Calculated properties

amorphous Bi68Nb20Ti12 oxide
functional: r2SCAN+rVV10
remark: a learned potential made the glass
amorphous limit of thermal conductivity (Cahill–Pohl) at 300 K: 0.55 W m-1 K-1
high-temperature amorphous limit of thermal conductivity (Cahill–Pohl): 0.57 W m-1 K-1
longitudinal elastic wave speed: 3.13 km s⁻¹
transverse sound speed c_T: 1.66 km s⁻¹

melt-quenched amorphous Ge35Sb25S40 (at.%)
functional: r2SCAN+rVV10
remark: a learned potential made the glass; its conductivities tend to be high
amorphous limit of thermal conductivity (Cahill–Pohl) at 300 K: 0.39 W m-1 K-1
high-temperature amorphous limit of thermal conductivity (Cahill–Pohl): 0.40 W m-1 K-1
longitudinal elastic wave speed: 3.01 km s⁻¹
transverse sound speed c_T: 1.71 km s⁻¹

melt-quenched amorphous Al0.61Ba0.39O0.998N0.204
functional: r2SCAN+rVV10
remark: a learned potential made the glass
amorphous limit of thermal conductivity (Cahill–Pohl) at 300 K: 0.84 W m-1 K-1
high-temperature amorphous limit of thermal conductivity (Cahill–Pohl): 0.93 W m-1 K-1
longitudinal elastic wave speed: 5.10 km s⁻¹
transverse sound speed c_T: 2.69 km s⁻¹

amorphous Sb36Te42Se22
functional: r2SCAN+rVV10
remark: a learned potential made the glass; its conductivities tend to be high
amorphous limit of thermal conductivity (Cahill–Pohl) at 300 K: 0.24 W m-1 K-1
high-temperature amorphous limit of thermal conductivity (Cahill–Pohl): 0.24 W m-1 K-1
longitudinal elastic wave speed: 2.19 km s⁻¹
transverse sound speed c_T: 1.16 km s⁻¹

melt-quenched amorphous Si0.51Ca0.49O0.989N0.347
functional: r2SCAN+rVV10
remark: a learned potential made the glass
amorphous limit of thermal conductivity (Cahill–Pohl) at 300 K: 1.1 W m-1 K-1
high-temperature amorphous limit of thermal conductivity (Cahill–Pohl): 1.3 W m-1 K-1
longitudinal elastic wave speed: 6.46 km s⁻¹
transverse sound speed c_T: 3.49 km s⁻¹

amorphous C84H16 at 2.822 g/cm³
functional: r2SCAN+rVV10
remark: a learned potential made the glass; the glass is under strong stress
amorphous limit of thermal conductivity (Cahill–Pohl) at 300 K: 1.9 W m-1 K-1
high-temperature amorphous limit of thermal conductivity (Cahill–Pohl): 5.5 W m-1 K-1
longitudinal elastic wave speed: 14.7 km s⁻¹
transverse sound speed c_T: 8.89 km s⁻¹

melt-quenched amorphous C75H15B10 (density 2.943 g/cm³)
functional: r2SCAN+rVV10
remark: a learned potential made the glass; the glass is under strong stress
amorphous limit of thermal conductivity (Cahill–Pohl) at 300 K: 1.9 W m-1 K-1
high-temperature amorphous limit of thermal conductivity (Cahill–Pohl): 5.8 W m-1 K-1
longitudinal elastic wave speed: 15.3 km s⁻¹
transverse sound speed c_T: 9.20 km s⁻¹

melt-quenched amorphous (ZnO)0.18(GeO2)0.05(TeO2)0.77
functional: r2SCAN+rVV10
remark: a learned potential made the glass
amorphous limit of thermal conductivity (Cahill–Pohl) at 300 K: 0.59 W m-1 K-1
high-temperature amorphous limit of thermal conductivity (Cahill–Pohl): 0.61 W m-1 K-1
longitudinal elastic wave speed: 3.23 km s⁻¹
transverse sound speed c_T: 1.80 km s⁻¹

melt-quenched amorphous C45Si26H22N7 (density 2.226 g/cm³)
functional: r2SCAN+rVV10
remark: a learned potential made the glass
amorphous limit of thermal conductivity (Cahill–Pohl) at 300 K: 1.6 W m-1 K-1
high-temperature amorphous limit of thermal conductivity (Cahill–Pohl): 2.3 W m-1 K-1
longitudinal elastic wave speed: 8.97 km s⁻¹
transverse sound speed c_T: 5.24 km s⁻¹